When LiBr (P63/mmc) is calculated with the relaxation of a second structure type (r2SCAN+rVV10), the calculated change of the functional's gap to the rock-salt form is 0.03 eV and the change of volume to the rock-salt form is 0.30 %.